Simulation summary

compound  symmetry  method  remark  computed band gap [eV]
Nd6WO12  R-3  HSE06 hybrid DFT  4f levels left out  4.40
Ba2Sr2TiGeS8  Pm  HSE06 hybrid DFT  -  3.32